Calculated properties

According to SevenNet-l3i5 (machine-learned potential), Y₂Se₃ (#148) has an elastic constant C44 of 20.57 GPa, a VRH Poisson's ratio of 0.284, a speed of sound (longitudinal, polycrystalline) of 3.900 km/s, a speed of sound (shear waves, polycrystal) of 2.143 km/s and an elastic-constant Debye temperature TD of 228.1 K.

According to SevenNet-0 (machine-learned potential), SrPd2Ga3 (P6/mmm) has an elastic constant C44 of 23.07 GPa and a VRH Poisson's ratio of 0.366.

According to PET-OMat-S (machine-learned potential), MgZn₂WAs₄ (#121) has an elastic constant C44 of 18.59 GPa, a VRH Poisson's ratio of 0.363, a speed of sound (longitudinal, polycrystalline) of 3.788 km/s, a speed of sound (shear waves, polycrystal) of 1.758 km/s and an elastic-constant Debye temperature TD of 202.6 K.

At the MACE-MPA-0 (machine-learned potential) level, Sc₃Sb₂S (#164) shows an elastic constant C44 of 59.97 GPa, a VRH Poisson's ratio of 0.249, a speed of sound (longitudinal, polycrystalline) of 4.945 km/s, a speed of sound (shear waves, polycrystal) of 2.859 km/s and an elastic-constant Debye temperature TD of 333.0 K.